Simulation summary

Crystal	Space group	Method	Cell volume (hexagonal axes) [Å³]	Number of formula units Z
rhombohedral Bi2Se3	R-3m	PBE+D3	436.4	3